Computed values

* LiAt (lithium astatide) (P63mc, no. 186): r²SCAN+rVV10 ΔE(VB1–VB2) 0.00 eV
* Co4Al5Si (C2/m): r2SCAN stiffness coefficient c44 77.5 GPa, stiffness coefficient c55 97.5 GPa, stiffness coefficient c66 70.3 GPa, stiffness coefficient c15 9.1 GPa, stiffness coefficient c25 3.5 GPa, stiffness coefficient c35 0.9 GPa
* PdIn (Pm-3m, no. 221): r2SCAN second-highest principal plasma energy divided by the highest 1, flat-surface solar absorptance 30 %, visible light transmittance of a film 10 nm thick 45 %, plasmonic quality factor −ε_1/ε_2 at 633 nm 0.59, reflectivity R(λ = 633 nm) 48 %, difference in %R between polarizations (λ = 633 nm) 0 points
* TeSe (Cmcm, no. 63): r²SCAN+rVV10 reflectivity at 450 nm 92 %, reflectivity at 550 nm 93 %, reflectivity at 633 nm 93 %, reflectivity at 650 nm 93 %